DFT results

1. LiCoO2(0001) on top of CuAlSe2(103): r²SCAN+rVV10 work of separation 0.653 J/m², shortest distance across 1.88 Å, interface dipole -1.97 eV
2. bilayer ThTe3: r²SCAN+rVV10 (remark: this method failed a lab check: work of separation) work of separation 0.290 J/m²
3. TaSi2(10-10) on top of TiW(100) [bcc (100)]: r²SCAN+rVV10 work of separation 4.73 J/m², shortest distance across 2.40 Å, contact potential 0.77 eV
4. I-42d CuGaTe2(103) on I-42d AgInSe2(103), fit 2: r²SCAN+rVV10 work of separation 1.32 J/m², shortest distance across 2.42 Å, interface dipole -0.60 eV